- Tb$_3$Ir$_3$Ga$_8$ [Immm]: DFT-r2SCAN σ$_{abs}$/V for a small spherical nanoparticle in water at λ = 400–700 nm 12 μm²/μm³, σ$_{abs}$/V for a small spherical nanoparticle in water at λ = 700–1350 nm 5.5 μm²/μm³
- Tl$_2$CaSnCl$_6$ [R3]: r2SCAN+rVV10 shifted to the HSE06 gap refractive index extrapolated to infinite wavelength 1.95, electronic dielectric constant 3.80, refractive index at 589 nm 2.01, optical anisotropy Δn in the long-wavelength limit 0.041, Δn(589 nm) 0.043, Abbe value 21
- La$_4$Pd$_{12}$Ga [Im$\bar{3}$m]: DFT-r2SCAN unscreened Drude plasma frequency ħω_p 3.17 eV, lowest-energy plasmon 10.45 eV, solar energy absorption of an opaque layer 50 %, daylight transmission at 10 nm thickness 25 %, average imaginary part of the interband relative permittivity (800–2500 nm) 24
- beta-KrF2 [P42/mnm]: DD-RSH-CAM calculated direct gap E$_g$,dir 8.622 eV
- SiHBr3 [P63]: rVV10 (remark: without LO-TO splitting) top zone-centre optical mode 2241 cm^-1
- Ti$_2$MnCo [P4/mmm]: DFT-r2SCAN N(E$_F$) 0.29 per eV per atom
- non-crystalline SiBaON (34.4 at.% Si, 6.1 at.% Ba, 28.6 at.% O and 30.9 at.% N): r2SCAN+rVV10 (remark: a learned potential made the glass; this method failed its lab check; its conductivities tend to be low) AF thermal conductivity at 600 K 1.02 W/mK
- BaSn(PO4)2 [C2/m], holes: r2SCAN + SOC Seebeck coefficient at 300 K and a carrier concentration of 1e+18 cm⁻³ 678 uV/K, Seebeck coefficient at 300 K and a carrier concentration of 1e+19 cm⁻³ 480 uV/K, Seebeck coefficient at 300 K and a carrier concentration of 1e+20 cm⁻³ 287 uV/K, Seebeck coefficient at 300 K and a carrier concentration of 1e+21 cm⁻³ 116 uV/K
- ordered Mg$_{0.9375}$Zn$_{0.0625}$O [P4/mmm], p-type conduction: r2SCAN + SOC Seebeck coefficient at 300 K and a carrier concentration of 1e+18 cm⁻³ 639 uV/K, Seebeck coefficient at 300 K and a carrier concentration of 1e+19 cm⁻³ 441 uV/K, Seebeck coefficient at 300 K and a carrier concentration of 1e+20 cm⁻³ 244 uV/K, Seebeck coefficient at 300 K and a carrier concentration of 1e+21 cm⁻³ 84 uV/K
- Pb$_2$(BO$_3$)Br [P321], F$_{O}$, at the allowed chemical potentials that minimize its formation energy: r2SCAN with HSE06 band edges (remark: further charges may be stable) E$_f$(q = +1, E$_F$ = E$_{VBM}$) -1.25 eV, E$_f$(q = 0, E$_F$ = E$_{VBM}$) 2.18 eV, E$_f$(q = -1, E$_F$ = E$_{VBM}$) 5.47 eV
- Mg$_3$V$_2$O$_8$ [Cmce], CB electrons: HSE06 + SOC (remark: The electrons are so heavy that they may hop rather than move in bands, which the calculation assumes) Seebeck coefficient at 900 K and a carrier concentration of 1e+18 cm⁻³ -863 uV/K, Seebeck coefficient at 900 K and a carrier concentration of 1e+19 cm⁻³ -665 uV/K, Seebeck coefficient at 900 K and a carrier concentration of 1e+20 cm⁻³ -466 uV/K, Seebeck coefficient at 900 K and a carrier concentration of 1e+21 cm⁻³ -269 uV/K
- Pnma P2O5(100) on Pnna GeAsSe(001): r2SCAN+rVV10 separation work 0.12 J m-2, shortest film–substrate distance 2.97 Å, interface dipole 0.00 eV